DFT results

CuVO<sub>3</sub> (C2/c) | PBE | cell volume: 2561 Å³ | number of formula units Z: 8
Th3N4 (R-3m) | LDA | volume of the conventional unit cell (hexagonal axes): 340.0 Å³ | number of formula units Z: 3